Simulation summary

[r2SCAN+rVV10] AcHICl [R3m]: K/μ = 1.59, longitudinal sound velocity = 2.79 km/s, v_t = 1.63 km/s, average speed of sound = 1.81 km/s, Debye temperature T_D = 176 K, minimum lattice contribution to the thermal conductivity = 0.36 W/(m K)
[r2SCAN meta-GGA] Au5 Ba1 Y4 [P4/mmm] (remark: metallic, and in good metals electrons carry most of the heat): K/μ = 2.81, longitudinal sound velocity = 3.40 km/s, v_t = 1.67 km/s, average speed of sound = 1.87 km/s, Debye temperature T_D = 192 K, minimum lattice contribution to the thermal conductivity = 0.44 W/(m K)
[r2SCAN meta-GGA] K3O(NO2) [I4cm]: K/μ = 1.94, longitudinal sound velocity = 4.31 km/s, v_t = 2.38 km/s, average speed of sound = 2.65 km/s, Debye temperature T_D = 296 K, minimum lattice contribution to the thermal conductivity = 0.71 W/(m K)
[r2SCAN meta-GGA] ZrGe2O6 [C2/c]: K/μ = 1.85, longitudinal sound velocity = 5.84 km/s, v_t = 3.27 km/s, average speed of sound = 3.64 km/s, Debye temperature T_D = 448 K, minimum lattice contribution to the thermal conductivity = 1.2 W/(m K)
[r2SCAN meta-GGA] Ba2 N1 Ni1 Pt1 [P4/mmm] (remark: metallic, and in good metals electrons carry most of the heat): K/μ = 2.28, longitudinal sound velocity = 3.77 km/s, v_t = 1.98 km/s, average speed of sound = 2.22 km/s, Debye temperature T_D = 233 K, minimum lattice contribution to the thermal conductivity = 0.54 W/(m K)
[r2SCAN+rVV10] As4 Sr3 Zn2 [C2/m] (remark: metallic, and in good metals electrons carry most of the heat): K/μ = 1.58, longitudinal sound velocity = 4.36 km/s, v_t = 2.55 km/s, average speed of sound = 2.83 km/s, Debye temperature T_D = 290 K, minimum lattice contribution to the thermal conductivity = 0.62 W/(m K)
[r2SCAN meta-GGA] Pd1 Pt2 Te4 [C2/m] (remark: metallic, and in good metals electrons carry most of the heat): K/μ = 3.15, longitudinal sound velocity = 3.27 km/s, v_t = 1.54 km/s, average speed of sound = 1.74 km/s, Debye temperature T_D = 179 K, minimum lattice contribution to the thermal conductivity = 0.42 W/(m K)
[r2SCAN meta-GGA] Mo6 Rb1 Se7 [R-3] (remark: metallic, and in good metals electrons carry most of the heat): K/μ = 2.43, longitudinal sound velocity = 2.98 km/s, v_t = 1.54 km/s, average speed of sound = 1.72 km/s, Debye temperature T_D = 178 K, minimum lattice contribution to the thermal conductivity = 0.40 W/(m K)
[r2SCAN+rVV10] Ag1 Sc1 Se1 Sr1 Te2 [Cmcm]: K/μ = 1.85, longitudinal sound velocity = 3.79 km/s, v_t = 2.12 km/s, average speed of sound = 2.36 km/s, Debye temperature T_D = 235 K, minimum lattice contribution to the thermal conductivity = 0.50 W/(m K)
[r2SCAN meta-GGA] La2 Ni1 P2 Pd1 [P-6m2] (remark: metallic, and in good metals electrons carry most of the heat): K/μ = 2.33, longitudinal sound velocity = 5.04 km/s, v_t = 2.63 km/s, average speed of sound = 2.94 km/s, Debye temperature T_D = 322 K, minimum lattice contribution to the thermal conductivity = 0.77 W/(m K)
[r2SCAN meta-GGA] Sm3TaO7 [C2221]: K/μ = 1.77, longitudinal sound velocity = 5.66 km/s, v_t = 3.21 km/s, average speed of sound = 3.57 km/s, Debye temperature T_D = 440 K, minimum lattice contribution to the thermal conductivity = 1.2 W/(m K)
[r2SCAN meta-GGA] Cr1 Mn1 Ru4 [Amm2] (remark: metallic, and in good metals electrons carry most of the heat): K/μ = 1.82, longitudinal sound velocity = 6.12 km/s, v_t = 3.45 km/s, average speed of sound = 3.83 km/s, Debye temperature T_D = 481 K, minimum lattice contribution to the thermal conductivity = 1.3 W/(m K)
[r2SCAN meta-GGA] N1 Zn1 Zr6 [P-1] (remark: metallic, and in good metals electrons carry most of the heat): K/μ = 2.18, longitudinal sound velocity = 5.13 km/s, v_t = 2.74 km/s, average speed of sound = 3.06 km/s, Debye temperature T_D = 337 K, minimum lattice contribution to the thermal conductivity = 0.81 W/(m K)
[r2SCAN+rVV10] Br3 Cl3 Gd1 K3 [R3]: K/μ = 3.08, longitudinal sound velocity = 2.80 km/s, v_t = 1.33 km/s, average speed of sound = 1.50 km/s, Debye temperature T_D = 137 K, minimum lattice contribution to the thermal conductivity = 0.29 W/(m K)
[r2SCAN meta-GGA] Ba1 Pd1 Pt1 [Imma] (remark: metallic, and in good metals electrons carry most of the heat): K/μ = 2.89, longitudinal sound velocity = 3.55 km/s, v_t = 1.73 km/s, average speed of sound = 1.94 km/s, Debye temperature T_D = 208 K, minimum lattice contribution to the thermal conductivity = 0.51 W/(m K)
[r2SCAN meta-GGA] V3C2 [Cmcm] (remark: metallic, and in good metals electrons carry most of the heat): K/μ = 1.67, longitudinal sound velocity = 9.25 km/s, v_t = 5.34 km/s, average speed of sound = 5.93 km/s, Debye temperature T_D = 827 K, minimum lattice contribution to the thermal conductivity = 2.4 W/(m K)
[r2SCAN meta-GGA] Au1 In1 Mg1 Sc1 [F-43m] (remark: metallic, and in good metals electrons carry most of the heat): K/μ = 2.95, longitudinal sound velocity = 3.89 km/s, v_t = 1.88 km/s, average speed of sound = 2.11 km/s, Debye temperature T_D = 232 K, minimum lattice contribution to the thermal conductivity = 0.58 W/(m K)
[r2SCAN meta-GGA] Ag1 Al3 Zn6 [P-3m1] (remark: metallic, and in good metals electrons carry most of the heat): K/μ = 3.05, longitudinal sound velocity = 4.55 km/s, v_t = 2.17 km/s, average speed of sound = 2.44 km/s, Debye temperature T_D = 294 K, minimum lattice contribution to the thermal conductivity = 0.81 W/(m K)
[r2SCAN meta-GGA] Cu6 O8 Sn1 [Fm-3m]: K/μ = 3.63, longitudinal sound velocity = 6.14 km/s, v_t = 2.76 km/s, average speed of sound = 3.11 km/s, Debye temperature T_D = 396 K, minimum lattice contribution to the thermal conductivity = 1.2 W/(m K)
[r2SCAN meta-GGA] La2MnScS6 [P21/c]: K/μ = 2.18, longitudinal sound velocity = 5.32 km/s, v_t = 2.84 km/s, average speed of sound = 3.17 km/s, Debye temperature T_D = 337 K, minimum lattice contribution to the thermal conductivity = 0.78 W/(m K)
[r2SCAN meta-GGA] Ti3 V1 Zn2 [P4/mmm] (remark: metallic, and in good metals electrons carry most of the heat): K/μ = 2.33, longitudinal sound velocity = 5.70 km/s, v_t = 2.98 km/s, average speed of sound = 3.33 km/s, Debye temperature T_D = 397 K, minimum lattice contribution to the thermal conductivity = 1.0 W/(m K)
[r2SCAN meta-GGA] As3 H4 Mn1 N1 S6 [R3]: K/μ = 1.74, longitudinal sound velocity = 3.60 km/s, v_t = 2.05 km/s, average speed of sound = 2.28 km/s, Debye temperature T_D = 258 K, minimum lattice contribution to the thermal conductivity = 0.62 W/(m K)
[r2SCAN meta-GGA] Ag1 N1 Sc1 Y2 [P4/mmm] (remark: metallic, and in good metals electrons carry most of the heat): K/μ = 1.55, longitudinal sound velocity = 5.61 km/s, v_t = 3.30 km/s, average speed of sound = 3.66 km/s, Debye temperature T_D = 399 K, minimum lattice contribution to the thermal conductivity = 0.91 W/(m K)
[r2SCAN meta-GGA] Ba1 Ge1 O9 Si3 [P-6c2]: K/μ = 1.93, longitudinal sound velocity = 7.55 km/s, v_t = 4.18 km/s, average speed of sound = 4.65 km/s, Debye temperature T_D = 591 K, minimum lattice contribution to the thermal conductivity = 1.6 W/(m K)
[r2SCAN meta-GGA] Rb2CeUN4 [P2/m]: K/μ = 2.36, longitudinal sound velocity = 4.57 km/s, v_t = 2.38 km/s, average speed of sound = 2.66 km/s, Debye temperature T_D = 300 K, minimum lattice contribution to the thermal conductivity = 0.74 W/(m K)
[r2SCAN+rVV10] Ag2 Li1 Nb1 Se4 [P-42m]: K/μ = 2.28, longitudinal sound velocity = 2.53 km/s, v_t = 1.33 km/s, average speed of sound = 1.49 km/s, Debye temperature T_D = 145 K, minimum lattice contribution to the thermal conductivity = 0.31 W/(m K)
[r2SCAN+U] Mn1 O6 Pt1 Te1 [P-31c]: K/μ = 2.13, longitudinal sound velocity = 5.44 km/s, v_t = 2.92 km/s, average speed of sound = 3.26 km/s, Debye temperature T_D = 426 K, minimum lattice contribution to the thermal conductivity = 1.2 W/(m K)
[r2SCAN+U] C6 Ca3 Fe2 Mg1 O18 [P-1]: K/μ = 2.63, longitudinal sound velocity = 6.92 km/s, v_t = 3.47 km/s, average speed of sound = 3.90 km/s, Debye temperature T_D = 524 K, minimum lattice contribution to the thermal conductivity = 1.6 W/(m K)
[r2SCAN meta-GGA] As1 Sc1 V1 [Pnma] (remark: metallic, and in good metals electrons carry most of the heat): K/μ = 1.44, longitudinal sound velocity = 6.28 km/s, v_t = 3.77 km/s, average speed of sound = 4.17 km/s, Debye temperature T_D = 487 K, minimum lattice contribution to the thermal conductivity = 1.2 W/(m K)
[r2SCAN meta-GGA] FeRh4Zn3 [Pmmm] (remark: metallic, and in good metals electrons carry most of the heat): K/μ = 2.33, longitudinal sound velocity = 5.50 km/s, v_t = 2.87 km/s, average speed of sound = 3.22 km/s, Debye temperature T_D = 404 K, minimum lattice contribution to the thermal conductivity = 1.1 W/(m K)
[r2SCAN+rVV10] Ag1 Ba3 Nb1 S6 [R-3c]: K/μ = 2.63, longitudinal sound velocity = 4.13 km/s, v_t = 2.08 km/s, average speed of sound = 2.33 km/s, Debye temperature T_D = 235 K, minimum lattice contribution to the thermal conductivity = 0.53 W/(m K)
[r2SCAN meta-GGA] Al14 Cu3 S24 [Cm]: K/μ = 2.10, longitudinal sound velocity = 6.97 km/s, v_t = 3.76 km/s, average speed of sound = 4.20 km/s, Debye temperature T_D = 477 K, minimum lattice contribution to the thermal conductivity = 1.2 W/(m K)